{"compound": "Na", "space_group": "Im-3m", "method": "r2SCAN+D3(BJ)", "volume of the unit cell (2 atoms) [Å³]": 69.46}
{"compound": "Hf4Lu4K3CsO16", "space_group": "P-1", "method": "r²SCAN", "unit cell volume [Å³]": 506.8, "number of formula units Z": 1}
{"compound": "ScPb", "space_group": "Cmcm", "method": "r2SCAN+SOC", "cell volume [Å³]": 200.0, "number of atoms in the cell": 8}
{"compound": "SnAl3Sr2", "space_group": "R-3m", "method": "r²SCAN", "cell volume (hexagonal axes) [Å³]": 445.3, "number of atoms in the cell": 18, "volume per atom [Å³]": 24.74}
{"compound": "CaSrPBr", "space_group": "R3m", "method": "GGA-PBEsol", "unit cell volume (hexagonal axes) [Å³]": 341.7, "number of atoms in the cell": 12, "volume per atom [Å³]": 28.47}
{"compound": "Al2In2Au2AgCuTe8", "space_group": "C2", "method": "HSE06", "conventional cell volume (Z = 2) [Å³]": 995.6}
{"compound": "AgLi2AsS4", "space_group": "I-42m", "method": "r²SCAN", "volume of the unit cell (Z = 2) [Å³]": 335.5}
{"compound": "LiIrS2", "space_group": "R-3m", "method": "GGA-PBEsol", "volume of the unit cell (hexagonal axes, 12 atoms) [Å³]": 188.3}